Pt₄Mg₇Sr₃ (C2/m, monoclinic) by DFT (r2SCAN) → plasma frequency 3.67 eV, rms Fermi velocity 5.35 ×10⁵ m/s, resistivity times mean free path 20.8 ×10⁻¹⁶ Ω m², lowest plasma frequency 3.25 eV, highest plasma frequency 4.02 eV, resistivity times mean free path along best axis 17.5 ×10⁻¹⁶ Ω m²
Pt₃Pd₂Y (P6/mmm, hexagonal) by DFT (r2SCAN) → plasma frequency 4.93 eV, rms Fermi velocity 4.75 ×10⁵ m/s, resistivity times mean free path 10.5 ×10⁻¹⁶ Ω m², lowest plasma frequency 4.58 eV, highest plasma frequency 5.55 eV, resistivity times mean free path along best axis 7.52 ×10⁻¹⁶ Ω m²
Zr₃CBi (Cmmm, orthorhombic) by DFT (r2SCAN) → plasma frequency 3.03 eV, rms Fermi velocity 3.32 ×10⁵ m/s, resistivity times mean free path 19.5 ×10⁻¹⁶ Ω m², lowest plasma frequency 2.42 eV, highest plasma frequency 3.94 eV, resistivity times mean free path along best axis 11.7 ×10⁻¹⁶ Ω m²
AuSr₃N (Pm3̄m, cubic) by r²SCAN+rVV10 → plasma frequency 3.22 eV, rms Fermi velocity 4.70 ×10⁵ m/s, resistivity times mean free path 24.0 ×10⁻¹⁶ Ω m²
AuGe (Fddd) by DFT (r2SCAN) → plasma frequency 8.02 eV, rms Fermi velocity 10.7 ×10⁵ m/s, resistivity times mean free path 8.75 ×10⁻¹⁶ Ω m², lowest plasma frequency 7.34 eV, highest plasma frequency 8.51 eV, resistivity times mean free path along best axis 7.85 ×10⁻¹⁶ Ω m²
ZnAg₂Mg₄Ba (R3̄m, rhombohedral) by DFT (r2SCAN) → plasma frequency 4.45 eV, rms Fermi velocity 8.34 ×10⁵ m/s, resistivity times mean free path 22.6 ×10⁻¹⁶ Ω m², lowest plasma frequency 1.14 eV, highest plasma frequency 5.39 eV, resistivity times mean free path along best axis 15.6 ×10⁻¹⁶ Ω m²
SnRh₅Sc₂B₂ (P4/mbm, tetragonal) by DFT (r2SCAN) → plasma frequency 3.20 eV, rms Fermi velocity 5.22 ×10⁵ m/s, resistivity times mean free path 25.9 ×10⁻¹⁶ Ω m², lowest plasma frequency 1.41 eV, highest plasma frequency 5.17 eV, resistivity times mean free path along best axis 10.1 ×10⁻¹⁶ Ω m²
Zn₃Pt₄Ti (Pmma, orthorhombic) by DFT (r2SCAN) → plasma frequency 4.02 eV, rms Fermi velocity 5.75 ×10⁵ m/s, resistivity times mean free path 18.4 ×10⁻¹⁶ Ω m², lowest plasma frequency 3.55 eV, highest plasma frequency 4.30 eV, resistivity times mean free path along best axis 15.6 ×10⁻¹⁶ Ω m²
IrNi₄La (Cmmm, orthorhombic) by DFT (r2SCAN) → plasma frequency 3.77 eV, rms Fermi velocity 3.23 ×10⁵ m/s, resistivity times mean free path 12.3 ×10⁻¹⁶ Ω m², lowest plasma frequency 3.15 eV, highest plasma frequency 4.12 eV, resistivity times mean free path along best axis 10.4 ×10⁻¹⁶ Ω m²
PdBaSi₂ (Cmcm, orthorhombic) by DFT (r2SCAN) → plasma frequency 4.36 eV, rms Fermi velocity 5.32 ×10⁵ m/s, resistivity times mean free path 14.7 ×10⁻¹⁶ Ω m², lowest plasma frequency 2.44 eV, highest plasma frequency 5.55 eV, resistivity times mean free path along best axis 9.09 ×10⁻¹⁶ Ω m²
Sc2ZrInO (P4/mmm) by DFT (r2SCAN) → plasma frequency 3.14 eV, rms Fermi velocity 3.18 ×10⁵ m/s, resistivity times mean free path 17.7 ×10⁻¹⁶ Ω m², lowest plasma frequency 3.00 eV, highest plasma frequency 3.41 eV, resistivity times mean free path along best axis 16.4 ×10⁻¹⁶ Ω m²
SrBa₂Te₂ (P4/mbm, tetragonal) by r²SCAN+rVV10 → plasma frequency 0.79 eV, rms Fermi velocity 2.28 ×10⁵ m/s, resistivity times mean free path 186 ×10⁻¹⁶ Ω m², lowest plasma frequency 0.77 eV, highest plasma frequency 0.80 eV, resistivity times mean free path along best axis 180 ×10⁻¹⁶ Ω m²
AlCoSc₄ (F4̄3m, cubic) by DFT (r2SCAN) → plasma frequency 1.11 eV, rms Fermi velocity 1.12 ×10⁵ m/s, resistivity times mean free path 53.2 ×10⁻¹⁶ Ω m², spin polarisation of current 7 %
Pt₂ScY (Amm2, orthorhombic) by DFT (r2SCAN) → plasma frequency 4.56 eV, rms Fermi velocity 4.87 ×10⁵ m/s, resistivity times mean free path 12.3 ×10⁻¹⁶ Ω m², lowest plasma frequency 3.51 eV, highest plasma frequency 5.24 eV, resistivity times mean free path along best axis 10.2 ×10⁻¹⁶ Ω m²
Pd₂ThEu (P2₁/m, monoclinic) by DFT (r2SCAN) → plasma frequency 2.95 eV, rms Fermi velocity 3.36 ×10⁵ m/s, resistivity times mean free path 20.5 ×10⁻¹⁶ Ω m², lowest plasma frequency 2.45 eV, highest plasma frequency 3.36 eV, resistivity times mean free path along best axis 15.9 ×10⁻¹⁶ Ω m²
Al₅Rh₂Zr (I4/mmm, tetragonal) by DFT (r2SCAN) → plasma frequency 3.50 eV, rms Fermi velocity 3.69 ×10⁵ m/s, resistivity times mean free path 16.8 ×10⁻¹⁶ Ω m², lowest plasma frequency 2.47 eV, highest plasma frequency 3.91 eV, resistivity times mean free path along best axis 13.6 ×10⁻¹⁶ Ω m²